According to r2SCAN+rVV10, Tl5AsTe in P21/m, monoclinic has an energy above hull of 38 meV/atom, a cohesive energy of 2.60 eV/atom, a states at Fermi level of 0.17 per eV per atom, an unenhanced Sommerfeld coefficient of 2.73 mJ/(mol K²), a density of 9.07 g/cm³ and a formation energy with spin-orbit coupling of -0.074 eV/atom.